| Formula | Space group | Theory | Result |
|---|---|---|---|
| SnSi2Ge2 | Cm | HSE12s | conventional cell volume 474.6 Å³; number of formula units Z 4; volume per atom 23.73 Å³ |
| Ti₃VIr₂O | Fd3̄m, No. 227 | r²SCAN | unit cell volume 1518 Å³; number of formula units Z 16 |
| SrFe2Al3 | Cmcm | r²SCAN | unit cell volume 447.4 Å³; number of formula units Z 4 |
| Y₄Ni₆Al₂₃ | C2/m, No. 12 | r²SCAN | unit-cell volume 1070 Å³; number of formula units Z 2 |
| TiTaNbC3 | I4mm | DFT-LDA | unit cell volume 125.2 Å³; number of formula units Z 2 |
| PrRe₂Si₂ | Imma, No. 74 | r²SCAN | unit cell volume (20 atoms) 364.0 Å³ |
| rock-salt zirconium(III) nitride | - | r²SCAN | conventional cell volume 96.48 Å³; number of formula units Z 4; volume per atom 12.06 Å³ |
| Li₂HgSiSe₄ | I4̄2m, No. 121 | GGA-PBEsol | cell volume V (16 atoms) 376.1 Å³ |
| chalcopyrite copper indium disulfide | - | GGA-PBEsol | volume of the unit cell 332.5 Å³; number of formula units Z 4; volume per atom 20.78 Å³ |
| Ga₃Al₂NP₄ | Cm, No. 8 | HSE | cell volume V (Z = 2) 364.4 Å³; volume per atom 18.22 Å³ |
| AlSi₂P | R3m, No. 160 | HSE | conventional cell volume (hexagonal axes) 489.8 Å³; number of atoms in the cell 24 |
| W₃Sn | Pm3̄n, No. 223 | r²SCAN+rVV10 | unit-cell volume (Z = 2) 131.7 Å³; volume per atom 16.46 Å³ |
| Nb4Pd3Pt9 | Cm | r²SCAN | volume of the conventional unit cell (Z = 2) 498.8 Å³ |
| Pb₈Fe₂O₁₁ | P4/nnc, No. 126 | r²SCAN | unit cell volume (42 atoms) 843.4 Å³ |
| Ta₂Ag₂C | R3̄m, No. 166 | BEEF-vdW | conventional cell volume (hexagonal axes, Z = 3) 239.5 Å³ |
| CsKCd2P2 | C2/m | HSE | unit cell volume (12 atoms) 367.0 Å³ |